Computed values

| compound | symmetry | functional | result |
|---|---|---|---|
| PbThI6 | No. 163 | r2SCAN+rVV10 | rms displacement at 298 K (Pb, c) 0.167 Å; rms displacement at 298 K (Pb, perpendicular to c) 0.166 Å; rms displacement at 298 K (Th, c) 0.135 Å; rms displacement at 298 K (Th, perpendicular to c) 0.138 Å; rms displacement at 298 K (I, c) 0.196 Å; rms displacement at 298 K (I, perpendicular to c) 0.179 Å |
| cobalt orthoborate | No. 18 | r2SCAN+U | rms displacement at 298 K (O, a) 0.070 Å; rms displacement at 298 K (O, b) 0.084 Å; rms displacement at 298 K (O, c) 0.075 Å |
| Ba4La2RuSbO12 | C2/m | r²SCAN | rms displacement at 298 K (Ba, a) 0.095 Å; rms displacement at 298 K (Ba, b) 0.104 Å; rms displacement at 298 K (Ba, c) 0.096 Å; rms displacement at 298 K (La, a) 0.070 Å; rms displacement at 298 K (La, b) 0.070 Å; rms displacement at 298 K (La, c) 0.069 Å |
| type-IV clathrate Si | P6/mmm | r²SCAN | rms displacement at 298 K (Si, c) 0.079 Å; rms displacement at 298 K (Si, perpendicular to c) 0.079 Å |
| MgCd2ZnTe4 | No. 82 | r2SCAN+rVV10 | rms displacement at 298 K (Te, c) 0.123 Å; rms displacement at 298 K (Te, perpendicular to c) 0.124 Å |
| orthorhombic gadolinium aluminate | - | r²SCAN | rms displacement at 298 K (Gd, a) 0.065 Å; rms displacement at 298 K (Gd, b) 0.061 Å; rms displacement at 298 K (Gd, c) 0.062 Å; rms displacement at 298 K (Al, a) 0.057 Å; rms displacement at 298 K (Al, b) 0.055 Å; rms displacement at 298 K (Al, c) 0.056 Å |
| Li2CdSiO4 | No. 31 | r²SCAN | rms displacement at 298 K (Li, a) 0.105 Å; rms displacement at 298 K (Li, b) 0.102 Å; rms displacement at 298 K (Li, c) 0.106 Å; rms displacement at 298 K (Cd, a) 0.081 Å; rms displacement at 298 K (Cd, b) 0.105 Å; rms displacement at 298 K (Cd, c) 0.098 Å |
| TiRhAs | Pnma | r²SCAN | rms displacement at 298 K (Ti, a) 0.069 Å; rms displacement at 298 K (Ti, b) 0.078 Å; rms displacement at 298 K (Ti, c) 0.071 Å; rms displacement at 298 K (Rh, a) 0.068 Å; rms displacement at 298 K (Rh, b) 0.068 Å; rms displacement at 298 K (Rh, c) 0.069 Å |
| K2MgV2O7 | P42/mnm | r²SCAN | rms displacement at 298 K (K, c) 0.132 Å; rms displacement at 298 K (K, perpendicular to c) 0.181 Å; rms displacement at 298 K (Mg, c) 0.120 Å; rms displacement at 298 K (Mg, perpendicular to c) 0.103 Å; rms displacement at 298 K (V, c) 0.102 Å; rms displacement at 298 K (V, perpendicular to c) 0.098 Å |
| Ba2Ag2NpS5 | No. 12 | r2SCAN+rVV10 | rms displacement at 298 K (Np, a) 0.086 Å; rms displacement at 298 K (Np, b) 0.075 Å; rms displacement at 298 K (Np, c) 0.089 Å; rms displacement at 298 K (S, a) 0.103 Å; rms displacement at 298 K (S, b) 0.099 Å; rms displacement at 298 K (S, c) 0.107 Å |
| AgCd2GaTe4 | No. 121 | r2SCAN+rVV10 | rms displacement at 298 K (Te, c) 0.132 Å; rms displacement at 298 K (Te, perpendicular to c) 0.128 Å |
| Ni2FeTaO6 | No. 146 | r2SCAN+U | rms displacement at 298 K (Ni, c) 0.068 Å; rms displacement at 298 K (Ni, perpendicular to c) 0.064 Å; rms displacement at 298 K (Fe, c) 0.066 Å; rms displacement at 298 K (Fe, perpendicular to c) 0.063 Å; rms displacement at 298 K (Ta, c) 0.056 Å; rms displacement at 298 K (Ta, perpendicular to c) 0.056 Å |
| IrPTe | No. 61 | r²SCAN | rms displacement at 298 K (Te, a) 0.056 Å; rms displacement at 298 K (Te, b) 0.056 Å; rms displacement at 298 K (Te, c) 0.058 Å |
| K2MnNb6Cl18 | No. 148 | r2SCAN+U | rms displacement at 298 K (K, c) 0.192 Å; rms displacement at 298 K (K, perpendicular to c) 0.236 Å; rms displacement at 298 K (Mn, c) 0.113 Å; rms displacement at 298 K (Mn, perpendicular to c) 0.113 Å; rms displacement at 298 K (Nb, c) 0.086 Å; rms displacement at 298 K (Nb, perpendicular to c) 0.088 Å |
| Li2VF6 | No. 136 | r2SCAN+U | rms displacement at 298 K (Li, c) 0.116 Å; rms displacement at 298 K (Li, perpendicular to c) 0.132 Å; rms displacement at 298 K (V, c) 0.078 Å; rms displacement at 298 K (V, perpendicular to c) 0.080 Å; rms displacement at 298 K (F, c) 0.104 Å; rms displacement at 298 K (F, perpendicular to c) 0.111 Å |
| Rb2In2As2O | No. 12 | r2SCAN+rVV10 | rms displacement at 298 K (As, a) 0.114 Å; rms displacement at 298 K (As, b) 0.102 Å; rms displacement at 298 K (As, c) 0.112 Å; rms displacement at 298 K (O, a) 0.093 Å; rms displacement at 298 K (O, b) 0.167 Å; rms displacement at 298 K (O, c) 0.167 Å |
| TiWO4 | No. 10 | r2SCAN+U | rms displacement at 298 K (O, a) 0.076 Å; rms displacement at 298 K (O, b) 0.070 Å; rms displacement at 298 K (O, c) 0.076 Å |
| MnSn2Te4 | No. 12 | r2SCAN+rVV10 | rms displacement at 298 K (Te, a) 0.121 Å; rms displacement at 298 K (Te, b) 0.122 Å; rms displacement at 298 K (Te, c) 0.125 Å |
| Ca2YNbO6 | No. 14 | r²SCAN | rms displacement at 298 K (Ca, a) 0.088 Å; rms displacement at 298 K (Ca, b) 0.082 Å; rms displacement at 298 K (Ca, c) 0.094 Å; rms displacement at 298 K (Y, a) 0.068 Å; rms displacement at 298 K (Y, b) 0.064 Å; rms displacement at 298 K (Y, c) 0.070 Å |
| CaY2Se4 | No. 74 | r2SCAN+rVV10 | rms displacement at 298 K (Se, a) 0.093 Å; rms displacement at 298 K (Se, b) 0.095 Å; rms displacement at 298 K (Se, c) 0.092 Å |
| CaFe4Al8 | No. 139 | r²SCAN | rms displacement at 298 K (Ca, c) 0.080 Å; rms displacement at 298 K (Ca, perpendicular to c) 0.075 Å; rms displacement at 298 K (Fe, c) 0.063 Å; rms displacement at 298 K (Fe, perpendicular to c) 0.066 Å; rms displacement at 298 K (Al, c) 0.079 Å; rms displacement at 298 K (Al, perpendicular to c) 0.076 Å |
| Cs2IrOCl5 | No. 63 | r2SCAN+rVV10 | rms displacement at 298 K (O, a) 0.219 Å; rms displacement at 298 K (O, b) 0.134 Å; rms displacement at 298 K (O, c) 0.180 Å; rms displacement at 298 K (Cl, a) 0.144 Å; rms displacement at 298 K (Cl, b) 0.180 Å; rms displacement at 298 K (Cl, c) 0.162 Å |
| Hg2CdZnS4 | No. 121 | r²SCAN | rms displacement at 298 K (S, c) 0.115 Å; rms displacement at 298 K (S, perpendicular to c) 0.118 Å |
| In2Ti2O7 | No. 12 | r²SCAN | rms displacement at 298 K (In, a) 0.070 Å; rms displacement at 298 K (In, b) 0.075 Å; rms displacement at 298 K (In, c) 0.081 Å; rms displacement at 298 K (Ti, a) 0.071 Å; rms displacement at 298 K (Ti, b) 0.080 Å; rms displacement at 298 K (Ti, c) 0.070 Å |